Simulation summary

formula & symmetry & theory & remark & result \\
\hline
tetragonal Ti₂Na₂As₂O & No. 139 & r²SCANh & in its own antiferromagnetic order & net moment 0.00 μB/formula unit \\
trigonal SnVSSe₃ & No. 156 & TPSS & another spin order may be lower & magnetic moment per formula unit 1.08 μB \\
Zn2AlO2(AsO4) & Pbcm & r²SCAN+rVV10 & - & net magnetic moment 0.00 μB per formula unit \\
cubic Co₆NiTi & No. 225 & DFT-LDA & - & magnetic moment per formula unit 7.78 μB \\
L12 Pd₃V & - & DFT-LDA & other calculations of this phase find no net moment & total magnetic moment 1.19 μB/formula unit \\
rhombohedral CrVC₂ & No. 166 & r2SCAN meta-GGA & - & total magnetic moment per formula unit 0.00 μB \\
NiAs-type TiSe & - & r²SCAN+D4 & - & total magnetic moment 0.00 μB per formula unit \\
PtSnS & Pca21 & vdW-DF3-opt2 & - & magnetic moment per formula unit 0.00 μB \\
tetragonal MnCuSr₂O₃S & No. 129 & r2SCAN meta-GGA & the magnetic order is undecided & magnetic moment 4.0 μB/formula unit \\
orthorhombic SnZnN₂ & No. 26 & r²SCAN+rVV10 & - & magnetic moment per formula unit 0.00 μB \\
cubic InMn₃C & No. 221 & GGA-PBEsol & other calculations of this phase find no net moment & total spin moment 4.29 μB per formula unit \\
tetragonal In₃Pd₁₂Ni & No. 123 & r2SCAN meta-GGA & - & total magnetic moment 0.00 μB/formula unit \\